AgZn₃ (I4/mmm), on the lattice of PdZn3
functional: N12
density of states within about 0.2 eV of the Fermi level: 0.267 states/eV per atom

V4WO9 (P-1)
functional: r2SCAN+U
lead of the best altermagnetic order over the best other: -0.7 meV per magnetic atom

C₁₀H₁₀CuN₂O₆P₂ (P1̄)
functional: r2SCAN+rVV10
other spins edge below the valence band top: 0.16 eV
other spins edge above the conduction band bottom: 1.18 eV

Cr3TiO6 (P1)
functional: r2SCAN+U
net magnetic moment: 0.20 μB per atom

BaCdGeSe₄ (Ama2)
functional: r2SCAN+rVV10 shifted to the HSE06 gap
refractive index at 589 nm (along a): 2.48
refractive index at 589 nm (along b): 2.54
refractive index at 589 nm (along c): 2.67

Cu₄CrS₄ (I4̄2m)
functional: r²SCAN
plasma frequency: 0.99 eV
rms Fermi velocity: 1.55 ×10⁵ m/s
resistivity times mean free path: 83.3 ×10⁻¹⁶ Ω m²
lowest plasma frequency: 0.69 eV
highest plasma frequency: 1.11 eV
resistivity times mean free path along best axis: 68.9 ×10⁻¹⁶ Ω m²

WTeSe3Br (P-1)
functional: r2SCAN+rVV10
band centre from the valence band top (filled shells, Se 4p): -3.12 eV
electrons per atom (filled shells, Br 4p): 5.4
band centre from the valence band top (filled shells, Br 4p): -1.89 eV

(NH₄)₂Mg₃(SO₄)₃(OH)₂·2H₂O (Cmc2₁)
functional: r2SCAN+rVV10
formation energy: -1.49 eV per atom

Li₂AgVCl₆ (R3)
functional: r2SCAN+U shifted to the HSE06 gap
computed onset above band gap: 0.03 eV
onset of direct absorption at 10 per μm: 4.34 eV
direct absorption at 589 nm: 0.00 per μm
efficiency of an ideal solar cell 0.5 μm thick by direct absorption: 7.7 %

Zr₅Si₃ on a Si(110) substrate, with H segregated at the interface
functional: r²SCAN
interface energy: 0.86 J/m²

rock-salt YN (Fm-3m), +1% uniaxial strain along [001]
functional: LDA
energy relative to the unstrained cell: 1.444 meV/atom
uniaxial stress, positive in tension: 3.241 GPa

BaCaSn (P6̄2m), 119Sn Mössbauer spectrum
functional: r²SCAN
mean isomer shift against CaSnO3 or SnO2: 1.82 mm/s